Simulation summary

Within DFT-r2SCAN, Ni5GaAl2 (Cmmm) is found to have a theoretical energy gap of 0.00 eV. C₃I₃As₃ (No. 167) (at p = 3 GPa) was studied in DFT (LDA), where its theoretical energy gap equals 0.86 eV. In experiments on Y2BiO2 (I4/mmm), the band gap is 0 eV (a metal, no gap). yttrium bismuth oxide (Y₂BiO₂) (No. 139) was studied in vdW-DF, where its theoretical energy gap equals 0.00 eV. Within DFT (LDA), PbGe₃O₈ (No. 10) (same cell size and shape as SnGe₃O₈) is found to have a theoretical energy gap of 0.56 eV. ordered Zr₀.₅Ti₀.₅Se₂Br₂ (No. 5) (same cell size and shape as ZrTiS₄Br₄) was studied in r2SCANh, where its theoretical energy gap equals 1.75 eV. BiThTe (P4/nmm) was studied in DFT-HSE06, where its theoretical energy gap equals 0.00 eV. Within DFT-HSE06, Zr3IBr7 (P3m1) is found to have a theoretical energy gap of 1.39 eV. In the lab, unstrained Al2O3 (θ, C2/m) shows a band gap of 7.4 eV. Within evGW0@r2SCAN, aluminum oxide (Al₂O₃) (No. 12) (same cell size and shape as Ga₂O₃) is found to have a theoretical energy gap of 6.63 eV. EuCmO4 (R-3m) was studied in DFT-HSE06, where its theoretical energy gap equals 0.00 eV. HfSi2O6 (C2/c) was studied in r2SCAN+rVV10, where its theoretical energy gap equals 6.20 eV. When GaN (F-43m) is measured, the band gap is 3.23 eV (zincblende, direct, modulated photoreflectance). Within HSE06@PBE, zinc-blende GaN (No. 216) is found to have a theoretical energy gap of 3.03 eV. Within r2SCAN+SOC, Sc₂AuZn intermetallic (No. 123) is found to have a theoretical energy gap of 0.00 eV. WMnMoAl intermetallic (No. 216) (same cell size and shape as WMnFeAl) was studied in DFT-PBEsol, where its theoretical energy gap equals 0.00 eV. KBiP₄O₁₂ (No. 14) was studied in DFT-HSE06, where its theoretical energy gap equals 6.54 eV. Within DFT-r2SCAN, Ga3WN5 (Cmc21) is found to have a theoretical energy gap of 1.14 eV. SrRu₂Ga₂ intermetallic (No. 139) was studied in TM, where its theoretical energy gap equals 0.00 eV.